Calculations on Al5NiRh6 (space group Cmmm) with DFT (r2SCAN) yield a mean net atomic charge of Ni from Bader analysis of 0.23 e, a mean net atomic charge of Rh from Bader analysis of -1.77 e and a mean net atomic charge of Al from Bader analysis of 2.08 e.
With DFT (r2SCAN), we obtain for Ba2Cu2Ga (space group Immm) a mean net atomic charge of Ba from Bader analysis of 1.08 e, a mean net atomic charge of Cu from Bader analysis of -0.76 e and a mean net atomic charge of Ga from Bader analysis of -0.65 e.